Computed values

Ca5P8 (#12) | r2SCAN meta-GGA | strongest infrared line wavenumber 467 1/cm | integrated molar absorption coefficient of the strongest IR band 1218 km/mol | total IR intensity 7072 km/mol | highest polar LO phonon frequency 497 1/cm
Hf3VTe8 (R-3m), sheet, 2 layers | r2SCAN+D3(BJ) (remark: doubtful) | cleaving energy 0.03 J/m²
Ca2Ni3CuGa4 (#115) | r2SCAN meta-GGA | CIELAB lightness L* 83 | a* -3 | b* 5 | C*ab 6
V12O29 (#12) | r2SCAN+U (remark: the magnetic order is undecided) | total magnetic moment per atom 0.05 μB/atom
CeCrTiO6 (#102) | HSE06 hybrid DFT | magnitude of the largest Cr magnetic moment within atomic spheres 1.74 Bohr magnetons
La5Ir6In11 (Cmmm) | r2SCAN meta-GGA | average atomic basin volume of lanthanum from Bader analysis 22.6 Å^3 | average atomic basin volume of iridium from Bader analysis 25.0 Å^3 | average atomic basin volume of indium from Bader analysis 22.5 Å^3
amorphous Si79Ca21 oxynitride with 32% N | r2SCAN with HSE06's shift (remark: a learned potential made the glass) | theoretical E_Tauc 5.598 eV | index of refraction at 633 nm 1.723
FePtAl2 (#225) | r2SCAN meta-GGA | average atomic basin volume of iron from Bader analysis 15.2 Å^3 | average atomic basin volume of platinum from Bader analysis 27.1 Å^3 | average atomic basin volume of aluminum from Bader analysis 5.3 Å^3